Calculated properties

| Crystal | Symmetry | System | Method | Result |
|---|---|---|---|---|
| Fe8Sn2B3 | No. 59 | - | r²SCAN | stiffness matrix element C44 77.3 GPa; stiffness matrix element C55 61.4 GPa; stiffness matrix element C66 101 GPa |
| BaWO4 | P21/c | at 600 K | r²SCAN | third- to second-order force ratio F3/F2 in percent at classical thermal displacements 20; four-phonon share of heat-carrying phonon scattering in per cent 20; coherences' conductivity κC as a percentage of total lattice thermal conductivity 59 |
| KRb3Sr4Bi4 | I4mm | - | r²SCAN | max. Γ phonon freq. (computed cell) 145.3 1/cm; RbSrBi–KSrBi mixing energy (P4/nmm endmembers as reference) 0.789 meV per atom |
| TaPt2Si3 | - | film with its surfaces parallel to the (010) planes, about 9 Å thick (on the ordered crystal's own axes), with Hf for the outermost Ta | r²SCAN | electronic density of states near the Fermi level (within about 0.2 eV) 0.538 states/eV per atom |
| Hf3AuN | No. 221 | - | PET-OMat-S (machine-learned potential) | formation energy from the elements -1.0 eV atom⁻¹ |
| LaNiO2 | P4/mmm | -1% biaxial strain in the (100) plane | SevenNet-0 (machine-learned potential) | minimum optical phonon frequency ω_min at the Γ point (imaginary modes negative) -124.3 1/cm |
| ScInSnF6 | No. 156 | - | r2SCAN+rVV10 | Sn 5s PDOS per atom integrated over occupied states 1.7; VBM-referenced center of mass of the occupied Sn 5s partial DOS -4.19 eV; Sn 5p PDOS per atom integrated over occupied states 0.8; VBM-referenced center of mass of the occupied Sn 5p partial DOS -4.40 eV; F 2p PDOS per atom integrated over occupied states 5.6; VBM-referenced center of mass of the occupied F 2p partial DOS -4.71 eV |
| Mn2CoPb3 | No. 65 | - | r²SCAN | formation energy from the elements 0.2 eV atom⁻¹ |